Simulation summary

According to GGA-PBEsol, monoclinic LuNbS4 (space group C2/c) has a unit-cell volume of 484.2 Å³ and a number of formula units Z of 4.